Calculated properties

zirconium carbide (Zr7C2) (P6_3/mmc, #194) was studied in r2SCAN meta-GGA, where its ΔE_f equals -0.38 eV atom⁻¹. Within r2SCAN meta-GGA, Al2Ge2O7 (P-1, #2) is found to have a ΔE_f of -2.47 eV atom⁻¹. Within r2SCAN+U, cobalt dioxide (C2/m, #12) is found to have a ΔE_f of -0.87 eV atom⁻¹. Ti2Fe2Rh2InAl (P-4m2) was studied in r2SCAN meta-GGA, where its ΔE_f equals -0.53 eV atom⁻¹. Within r2SCAN meta-GGA, TaV2Al intermetallic (P4/mmm, #123) is found to have a ΔE_f of -0.22 eV atom⁻¹. Ti2AuAg intermetallic (Pmma, #51) was studied in SCAN+rVV10 (remark: doubtful: it includes the strain energy of another functional's geometry), where its ΔE_f equals -0.38 eV atom⁻¹. SiI4 (Pa-3) was studied in revPBE+D3, where its ΔE_f equals -0.32 eV atom⁻¹. When it is measured, the formation enthalpy is -189.5 kJ/mol (298 K). Within r2SCAN meta-GGA, LiGeS2 (R-3m, #166) is found to have a ΔE_f of -0.69 eV atom⁻¹.